DFT results

S in place of Ge or Si at the interface of Ti5Si3(0001) on Si0.5Ge0.5(111), 0.63×10¹⁴ per cm² | DFT (r2SCAN) (remark: another sort of site lies lower; the contact is strongly strained; an idealized interface; this method failed its lab check) | E_seg (relative to bulk Si0.5Ge0.5): -3.65 eV | E_seg (relative to bulk Ti5Si3): -1.52 eV
C-for-Ge/Si substitution at the PtSi(110)/Si0.5Ge0.5(111) heterointerface, 1.25×10¹⁴ cm⁻² | hybrid DFT (HSE06) (remark: another sort of site lies lower; an idealized interface; the same calculation in r2SCAN failed its lab check) | E_seg (relative to bulk Si0.5Ge0.5): -1.38 eV | E_seg (relative to bulk PtSi): -4.15 eV | impurity energy difference (PtSi bulk minus Si0.5Ge0.5 bulk): 2.77 eV
ScSi(010)/Si(001), F interstitial at the interface, 1.69×10¹⁴ cm⁻² | DFT (r2SCAN) (remark: an idealized interface; this method failed its lab check) | interfacial segregation energy (Si bulk reference): -2.22 eV | E_seg (relative to bulk ScSi): 0.09 eV | site energy inside ScSi with respect to that inside Si: -2.31 eV
Ge_Ga at the Pt(311)/GaN(10-10) interface, 2.02×10¹⁴ cm⁻² | DFT (r2SCAN) (remark: the reference site may not be converged; a lone dopant may differ; an idealized interface; this method failed its lab check on Si and Ge) | E_seg (relative to bulk GaN): -1.79 eV